Calculated properties

Crystal & Symmetry & Case & Functional & Result & experiment \\
\hline
ordered Sn$_{1.5}$Si$_{1.5}$Pb & #156 & (10$\bar{1}$0)-plane biaxial strain: +1% & optPBE-vdW & lowest optical phonon frequency at Γ (imaginary shown as negative) 28.80 1/cm & - \\
ZnInAl & #129 & - & HSE06 & lowest optical phonon frequency at Γ (imaginary shown as negative) 38.39 1/cm & - \\
Tl$_{3}$SO$_{4}$F & #215 & - & vdW-DF3-opt2 & lowest optical phonon frequency at Γ (imaginary shown as negative) -39.97 1/cm & - \\
Mn$_{3}$GaN & #221 & - & MACE-MPA-0 (machine-learned potential) & lowest optical phonon frequency at Γ (imaginary shown as negative) 119.7 1/cm & - \\
SiC & #24 & - & PBEsol & lowest optical phonon frequency at Γ (imaginary shown as negative) 221.6 1/cm & - \\
CoPtCu$_{10}$ & #12 & at 6 gigapascals & MACE-MPA-0 (machine-learned potential) & lowest optical phonon frequency at Γ (imaginary shown as negative) 88.13 1/cm & - \\
BaMnZnF$_{6}$ & #149 & - & HSE06 & lowest optical phonon frequency at Γ (imaginary shown as negative) 72.75 1/cm & - \\
CsRbTeF6 & P3 & +0.5% biaxial strain in the (0001) plane & r2SCAN & lowest optical phonon frequency at Γ (imaginary shown as negative) 41.66 1/cm; direction-averaged optical dielectric constant 2.353; zero-frequency electronic refractive index (directional average) 1.534; birefringence Δn (n$_{e}$ − n$_{o}$) -0.052 & - \\
Cs2KMoF6 & Fm-3m & - & r2SCAN & lowest optical phonon frequency at Γ (imaginary shown as negative) 45.16 1/cm & - \\
CuO & #131 & +4.5% equibiaxial strain in (100), other strain components zero & PET-MAD-S 1.6 (machine-learned potential) & lowest optical phonon frequency at Γ (imaginary shown as negative) 168.5 1/cm & - \\
HfTaF$_{6}$ & #225 & - & SevenNet-l3i5 (machine-learned potential) & lowest optical phonon frequency at Γ (imaginary shown as negative) 25.41 1/cm & - \\
Li$_{3}$PSe$_{4}$ & #31 & at 3 gigapascals & PBEsol & lowest optical phonon frequency at Γ (imaginary shown as negative) 18.14 1/cm; direction-averaged optical dielectric constant 5.680; zero-frequency electronic refractive index (directional average) 2.383 & - \\
HfSi$_{3}$C$_{4}$ & #38 & with the lattice vectors of TiSi$_{3}$C$_{4}$ & GFN1-xTB (tight binding) & lowest optical phonon frequency at Γ (imaginary shown as negative) 99.49 1/cm & - \\
KGeO3 & P4mm & - & SevenNet-0 (machine-learned potential) & lowest optical phonon frequency at Γ (imaginary shown as negative) 104.4 1/cm & - \\
SrCO$_{3}$ & #160 & - & r2SCAN+D3(BJ)-ATM & lowest optical phonon frequency at Γ (imaginary shown as negative) 150.6 1/cm; direction-averaged optical dielectric constant 2.736; zero-frequency electronic refractive index (directional average) 1.654; birefringence Δn (n$_{e}$ − n$_{o}$) -0.186 & SrCO3 (aragonite type, Pnma): refractive index 1.62 (average over the principal directions); SrCO3 (strontianite, Pnma): size of the birefringence 0.148 (at 589 nm, gamma minus alpha) \\
cubic perovskite SrSiO$_{3}$ & - & - & PBEsol & lowest optical phonon frequency at Γ (imaginary shown as negative) 245.8 1/cm; lattice thermal conductivity at room temperature, averaged over x, y and z 17.12 W/(m K); isotopically pure lattice thermal conductivity κ$_{pure}$ at room temperature, averaged over x, y and z 17.21 W/(m K) & - \\